GaTiF6 (gallium titanium fluoride) (space group R-3, #148); DFT (r2SCAN); unit cell volume (hexagonal axes, Z = 3) 300.2 Å³
Ca4MgSn5F30 (space group P-1); rev-vdW-DF2; unit cell volume (40 atoms) 618.0 Å³; volume per atom 15.45 Å³
Rb3PuF6 (space group P21/c); r2SCAN+U; unit cell volume 438.0 Å³; number of atoms in the cell 20
Ir2Ni8Zn (space group C2/m); SevenNet-0 (machine-learned potential); unit cell volume 258.3 Å³; number of formula units Z 2; volume per atom 11.74 Å³
LiLaAl4Ge2 (lithium lanthanum aluminum germanide) (space group R-3m, #166); DFT (PBEsol); unit cell volume (hexagonal axes, Z = 3) 482.6 Å³
BaCaH2O2At2 (space group Cm); DFT (r2SCAN); unit cell volume (16 atoms) 411.1 Å³; volume per atom 25.69 Å³
C16H15FN4O (space group P-1); r2SCAN+rVV10; unit cell volume 651.9 Å³; number of atoms in the cell 74
HfTaTe (hafnium tantalum telluride) (space group P4/nmm, #129); HSE06+D3(BJ); unit cell volume 126.7 Å³; number of formula units Z 2
Ba5SrMg2Si4O16 (space group P2/c, #13); DFT (r2SCAN); unit cell volume 789.0 Å³; number of atoms in the cell 56
rhombohedral cesium lead trifluoride; SevenNet-0 (machine-learned potential) (remark: doubtful); unit cell volume (hexagonal axes, Z = 6) 693.8 Å³
intermetallic CdPdAu6 (space group I4/mmm, #139); hybrid DFT (HSE06); unit cell volume 279.1 Å³; number of atoms in the cell 16
Ni3Sn-type LaAl3 (space group P63/mmc); r2SCANh; unit cell volume 178.8 Å³; number of atoms in the cell 8